Ba₂CuGa₃Ge₄ in P4̄m2, #115 | r²SCAN | hull distance 77 meV atom⁻¹ | cohesive energy (E_coh) 3.59 eV atom⁻¹ | N(EF) 0.32 per eV per atom | Sommerfeld parameter γ from the bare DOS at EF 7.6 mJ/(mol K²) | mass density 6.32 g cm⁻³
thiospinel NiCo₂S₄ | r²SCAN | hull distance 0.0 meV atom⁻¹ | cohesive energy (E_coh) 4.24 eV atom⁻¹ | N(EF) 0.42 per eV per atom | Sommerfeld parameter γ from the bare DOS at EF 7.00 mJ/(mol K²) | mass density 5.04 g cm⁻³
NaRuIrP₂ in I4̄m2, #119 | r²SCAN | hull distance 0.0 meV atom⁻¹ | cohesive energy (E_coh) 4.95 eV atom⁻¹ | N(EF) 0.24 per eV per atom | Sommerfeld parameter γ from the bare DOS at EF 2.85 mJ/(mol K²) | mass density 8.01 g cm⁻³ | formation energy with SOC -0.683 eV atom⁻¹
La8SiAs5 in I-4 | r2SCAN+rVV10 | hull distance 16 meV atom⁻¹ | cohesive energy (E_coh) 5.28 eV atom⁻¹ | N(EF) 1.03 per eV per atom | Sommerfeld parameter γ from the bare DOS at EF 34.0 mJ/(mol K²) | mass density 6.46 g cm⁻³
La₆Sn₂Si in Amm2, #38 | r²SCAN | hull distance 40 meV atom⁻¹ | cohesive energy (E_coh) 4.55 eV atom⁻¹ | N(EF) 0.71 per eV per atom | Sommerfeld parameter γ from the bare DOS at EF 15.03 mJ/(mol K²) | mass density 6.30 g cm⁻³ | formation energy with SOC -0.688 eV atom⁻¹
TaFe3B2 in P6/mmm | r²SCAN | hull distance 248 meV atom⁻¹ | cohesive energy (E_coh) 5.89 eV atom⁻¹ | N(EF) 0.45 per eV per atom | Sommerfeld parameter γ from the bare DOS at EF 6.36 mJ/(mol K²) | mass density 10.03 g cm⁻³ | formation energy with SOC -0.171 eV atom⁻¹
Ta3Cu in Cmmm | r²SCAN | hull distance 75 meV atom⁻¹ | cohesive energy (E_coh) 6.87 eV atom⁻¹ | N(EF) 0.84 per eV per atom | Sommerfeld parameter γ from the bare DOS at EF 7.92 mJ/(mol K²) | mass density 15.27 g cm⁻³ | formation energy with SOC 0.068 eV atom⁻¹
YCuSb in P6̄m2, #187 | r²SCAN | hull distance 139 meV atom⁻¹ | cohesive energy (E_coh) 4.31 eV atom⁻¹ | N(EF) 0.49 per eV per atom | Sommerfeld parameter γ from the bare DOS at EF 3.45 mJ/(mol K²) | mass density 6.88 g cm⁻³ | formation energy with SOC -0.792 eV atom⁻¹
ordered Ta₂.₅Nb₂.₅Mo in C2/m, #12 | r²SCAN | hull distance 31 meV atom⁻¹ | cohesive energy (E_coh) 6.98 eV atom⁻¹ | N(EF) 1.12 per eV per atom | Sommerfeld parameter γ from the bare DOS at EF 15.78 mJ/(mol K²) | mass density 12.3 g cm⁻³ | formation energy with SOC -0.054 eV atom⁻¹
La₂PtAuAl₆ in P4mm, #99 | r²SCAN | hull distance 0.0 meV atom⁻¹ | cohesive energy (E_coh) 4.68 eV atom⁻¹ | N(EF) 0.40 per eV per atom | Sommerfeld parameter γ from the bare DOS at EF 9.5 mJ/(mol K²) | mass density 6.69 g cm⁻³ | formation energy with SOC -0.832 eV atom⁻¹
Y₂ScCu₃ in P4/mmm, #123 | r²SCAN | hull distance 26 meV atom⁻¹ | cohesive energy (E_coh) 4.22 eV atom⁻¹ | N(EF) 0.57 per eV per atom | Sommerfeld parameter γ from the bare DOS at EF 8.10 mJ/(mol K²) | mass density 5.89 g cm⁻³
HfRhPtZn in F4̄3m, #216 | r²SCAN | hull distance 66 meV atom⁻¹ | cohesive energy (E_coh) 5.62 eV atom⁻¹ | N(EF) 0.66 per eV per atom | Sommerfeld parameter γ from the bare DOS at EF 6.28 mJ/(mol K²) | mass density 14.34 g cm⁻³ | formation energy with SOC -0.876 eV atom⁻¹
Zr₃RhZn₂ in P4/mmm, #123 | r²SCAN | hull distance 29 meV atom⁻¹ | cohesive energy (E_coh) 4.72 eV atom⁻¹ | N(EF) 0.46 per eV per atom | Sommerfeld parameter γ from the bare DOS at EF 6.48 mJ/(mol K²) | mass density 7.76 g cm⁻³
ZnIn₂Ga in R3m, #160 | r²SCAN | hull distance 77 meV atom⁻¹ | cohesive energy (E_coh) 2.21 eV atom⁻¹ | N(EF) 0.36 per eV per atom | Sommerfeld parameter γ from the bare DOS at EF 3.40 mJ/(mol K²) | mass density 6.70 g cm⁻³
Y₂RuPd in Fm3̄m, #225 | r²SCAN | hull distance 42 meV atom⁻¹ | cohesive energy (E_coh) 5.28 eV atom⁻¹ | N(EF) 0.40 per eV per atom | Sommerfeld parameter γ from the bare DOS at EF 3.80 mJ/(mol K²) | mass density 7.86 g cm⁻³
Ti₆NiBi₂ in P6̄2m, #189 | r²SCAN | hull distance 12 meV atom⁻¹ | cohesive energy (E_coh) 4.40 eV atom⁻¹ | N(EF) 0.49 per eV per atom | Sommerfeld parameter γ from the bare DOS at EF 10.44 mJ/(mol K²) | mass density 7.64 g cm⁻³ | formation energy with SOC -0.231 eV atom⁻¹
MgMnPt₄Ga₂ in C2/m, #12 | r²SCAN | hull distance 58 meV atom⁻¹ | cohesive energy (E_coh) 4.89 eV atom⁻¹ | N(EF) 0.29 per eV per atom | Sommerfeld parameter γ from the bare DOS at EF 5.44 mJ/(mol K²) | mass density 13.91 g cm⁻³ | formation energy with SOC -0.684 eV atom⁻¹
Ca₅YSe₆ in C2/m, #12 | r2SCAN+rVV10 | hull distance 13 meV atom⁻¹ | cohesive energy (E_coh) 4.91 eV atom⁻¹ | N(EF) 0.21 per eV per atom | Sommerfeld parameter γ from the bare DOS at EF 5.8 mJ/(mol K²) | mass density 4.19 g cm⁻³
Ta2MnRh9 in P4/mmm | r²SCAN | hull distance 4 meV atom⁻¹ | cohesive energy (E_coh) 6.18 eV atom⁻¹ | N(EF) 0.71 per eV per atom | Sommerfeld parameter γ from the bare DOS at EF 20.2 mJ/(mol K²) | mass density 13.06 g cm⁻³ | formation energy with SOC -0.503 eV atom⁻¹
Sc3HfIn in P21/m | r²SCAN | hull distance 76 meV atom⁻¹ | cohesive energy (E_coh) 4.40 eV atom⁻¹ | N(EF) 0.80 per eV per atom | Sommerfeld parameter γ from the bare DOS at EF 9.45 mJ/(mol K²) | mass density 6.19 g cm⁻³ | formation energy with SOC -0.233 eV atom⁻¹
ZnIn₄Ga₅ in C2, #5 | r²SCAN | hull distance 61 meV atom⁻¹ | cohesive energy (E_coh) 2.47 eV atom⁻¹ | N(EF) 0.42 per eV per atom | Sommerfeld parameter γ from the bare DOS at EF 9.8 mJ/(mol K²) | mass density 6.84 g cm⁻³
InSn₂Te₃ in P3̄m1, #164 | r2SCAN+rVV10 | hull distance 28 meV atom⁻¹ | cohesive energy (E_coh) 3.16 eV atom⁻¹ | N(EF) 0.34 per eV per atom | Sommerfeld parameter γ from the bare DOS at EF 4.74 mJ/(mol K²) | mass density 6.59 g cm⁻³ | formation energy with SOC -0.297 eV atom⁻¹
Lu5Sn3 in P63/mcm | r²SCAN | hull distance 0.0 meV atom⁻¹ | cohesive energy (E_coh) 4.67 eV atom⁻¹ | N(EF) 0.50 per eV per atom | Sommerfeld parameter γ from the bare DOS at EF 9.52 mJ/(mol K²) | mass density 9.77 g cm⁻³ | formation energy with SOC -0.743 eV atom⁻¹
ThCoSiC in P4/nmm, #129 | r²SCAN | hull distance 0.0 meV atom⁻¹ | cohesive energy (E_coh) 6.36 eV atom⁻¹ | N(EF) 0.42 per eV per atom | Sommerfeld parameter γ from the bare DOS at EF 3.92 mJ/(mol K²) | mass density 9.04 g cm⁻³ | formation energy with SOC -0.623 eV atom⁻¹
Pd₃Sn₂Te₂ in P2₁/c, #14 | r²SCAN | hull distance 71 meV atom⁻¹ | cohesive energy (E_coh) 3.72 eV atom⁻¹ | N(EF) 0.36 per eV per atom | Sommerfeld parameter γ from the bare DOS at EF 5.95 mJ/(mol K²) | mass density 8.47 g cm⁻³ | formation energy with SOC -0.377 eV atom⁻¹
V2PtC in R-3m | r²SCAN | hull distance 32 meV atom⁻¹ | cohesive energy (E_coh) 6.29 eV atom⁻¹ | N(EF) 0.56 per eV per atom | Sommerfeld parameter γ from the bare DOS at EF 5.28 mJ/(mol K²) | mass density 10.93 g cm⁻³ | formation energy with SOC -0.625 eV atom⁻¹
Hg₃Ga₄I₄ in C2/m, #12 | r2SCAN+rVV10 | hull distance 122 meV atom⁻¹ | cohesive energy (E_coh) 1.98 eV atom⁻¹ | N(EF) 0.03 per eV per atom | Sommerfeld parameter γ from the bare DOS at EF 0.7 mJ/(mol K²) | mass density 6.37 g cm⁻³ | formation energy with SOC -0.130 eV atom⁻¹
Sc₃Rh₃Ge₂Si in P6̄2m, #189 | r²SCAN | hull distance 0.0 meV atom⁻¹ | cohesive energy (E_coh) 5.66 eV atom⁻¹ | N(EF) 0.33 per eV per atom | Sommerfeld parameter γ from the bare DOS at EF 7.02 mJ/(mol K²) | mass density 7.08 g cm⁻³
Ca₂Rh₂Ge in C2/c, #15 | r²SCAN | hull distance 0.0 meV atom⁻¹ | cohesive energy (E_coh) 4.49 eV atom⁻¹ | N(EF) 0.42 per eV per atom | Sommerfeld parameter γ from the bare DOS at EF 4.95 mJ/(mol K²) | mass density 5.81 g cm⁻³
Y₈CoGa₃ in P6₃mc, #186 | r²SCAN | hull distance 0.0 meV atom⁻¹ | cohesive energy (E_coh) 4.29 eV atom⁻¹ | N(EF) 0.06 per eV per atom | Sommerfeld parameter γ from the bare DOS at EF 1.7 mJ/(mol K²) | mass density 5.34 g cm⁻³
La₂Co₃Si in R3̄m, #166 | r²SCAN | hull distance 223 meV atom⁻¹ | cohesive energy (E_coh) 4.57 eV atom⁻¹ | N(EF) 0.56 per eV per atom | Sommerfeld parameter γ from the bare DOS at EF 7.86 mJ/(mol K²) | mass density 8.06 g cm⁻³
Sr₂Ag₃Ga₄Al in P4̄m2, #115 | r²SCAN | hull distance 42 meV atom⁻¹ | cohesive energy (E_coh) 3.06 eV atom⁻¹ | N(EF) 0.41 per eV per atom | Sommerfeld parameter γ from the bare DOS at EF 9.7 mJ/(mol K²) | mass density 6.20 g cm⁻³